First-principles data

Formula & Space group & Case & Method & Result \\
\hline
Au$_2$Pd & R$\bar{3}$m & - & DFT (r2SCAN) & real part of the dielectric function at 633 nm -10; dielectric loss factor ε″ at 633 nm wavelength 15 \\
Al$_3$As$_3$BeTe & R3m & temperature: 300 & DFT (r2SCAN) & lattice thermal conductivity along the most conductive direction at 300 K (BTE, r2SCAN) 57.64 W m-1 K-1; isotropic average of the lattice thermal conductivity tensor at 300 K without isotopic disorder (phonon Boltzmann equation, r2SCAN meta-GGA) 55.88 W m-1 K-1; four-phonon (4ph) share of scattering among the phonons responsible for heat transport at 300 K from the Peierls–Boltzmann equation in r2SCAN 11.8 %; r2SCAN BTE mean free path Λ$_{50}$ at 50% thermal conductivity accumulation at 300 K 199.7 nm; aa component of the lattice thermal conductivity tensor at 300 K (BTE with r2SCAN force constants) 57.64 W m-1 K-1; b-axis lattice thermal conductivity at 300 K from the Boltzmann transport equation with r2SCAN 57.64 W m-1 K-1 \\
C$_3$Ga$_3$Hf$_2$Mo$_4$ & C2/c & - & DFT (r2SCAN) & average Hf Bader charge 1.71 e; average Mo Bader charge 0.80 e; average Ga Bader charge -0.54 e; average C Bader charge -1.68 e \\
Ni2GaAl & Fm-3m & - & DFT (PBEsol) & mean atomic volume 11.8 Å³/atom \\